Task: estimate the r2SCAN result for Al₂GaY in No. 123.
Answer: C11 168 GPa, C12 41.7 GPa, C13 34.0 GPa, C33 144 GPa, C44 58.9 GPa and C66 59.3 GPa

Task: estimate the r2SCAN+rVV10 result for CeCsSe₃Sn in No. 11.
Answer: shortest Sn–Se distance 2.63 Å, shortest Ce–Se distance 2.93 Å and shortest Cs–Se distance 3.60 Å

Q: What does PBEsol give for GeLi₂S₂Se₂Sn in No. 42?
A: The lowest zone-centre optic mode frequency (negative when imaginary) is -70.02 1/cm, the average ε_∞ is 10.59 and the static refractive index n(0) averaged over directions is 3.255.

Task: estimate the r2SCAN result for RhS₆Ti₃ in No. 148.
Answer: shortest Ti–S distance 2.41 Å and shortest Rh–S distance 2.42 Å

Task: estimate the r2SCAN result for NiAs-type IrSn in No. 194.
Answer: R at λ = 450 nm 50 %, R at λ = 550 nm 54 %, R at λ = 633 nm 58 % and R at λ = 650 nm 59 %

Task: estimate the r2SCAN+SOC result for CoCrIrMo in No. 47.
Answer: Cr orbital moment for magnetization along the c axis 0.025 Bohr magnetons and Co orbital moment for magnetization along the c axis 0.069 Bohr magnetons

Task: estimate the HSE06 result for GaGeTe in No. 166.
Answer: calculated band-gap energy 0.9 eV

Q: What does r2SCAN give for Nb2NiCu in P4/mmm?
A: The G is 48.9 GPa, the modulus of elasticity is 135 GPa, the Poisson's ratio σ is 0.38, the ρ is 8.89 g/cm³, the incompressibility K is 189 GPa and the universal anisotropy index A^U is 11.

Q: What does r2SCAN give for Ag₂Ba₂O₂Se₂Zn in No. 64 (remark: has imaginary modes)?
A: The wavenumber of the most imaginary phonon mode is -37 1/cm, the ω_max is 622 1/cm and the frequency of the highest longitudinal optical (LO) mode at the Γ point is 609 1/cm.

Q: What does r2SCAN+rVV10 shifted to the HSE06 gap give for CdCl₆Tc in No. 162?
A: The photon energy at which the direct absorption coefficient reaches 1 μm⁻¹ is 3.09 eV, the calculated offset of the absorption onset above the band gap is 0.10 eV, the photon energy at which the direct absorption coefficient reaches 10 μm⁻¹ is 3.39 eV, the direct absorption coefficient at 589 nm is 0.00 per μm and the limiting efficiency of a 0.5-micrometre-thick solar cell based on the direct absorption spectrum is 3.6 %.

Task: estimate the r2SCAN result for Ir₅YZr₄ in No. 123.
Answer: lightness in the CIE L*a*b* color space 70, CIELAB a* 8, CIELAB yellow-blue coordinate b* 3 and C* value in CIELAB color space 8

Task: estimate the r2SCAN result for Ag₄LaSr₃ in No. 123.
Answer: lightness in the CIE L*a*b* color space 72, CIELAB a* 0.00, CIELAB yellow-blue coordinate b* -1 and C* value in CIELAB color space 1